L12 Co$_3$Pt, double counting: fixed, bands: r2scan, kelvin: 600 by r2SCAN+DMFT at 600 K with a fixed double counting → change in resistivity ρ on lowering the assumed scattering rate from Γ to Γ/10 40 %, κ$_{el}$ (DMFT, PM phase, T = 600 K) 51.3 W m-1 K-1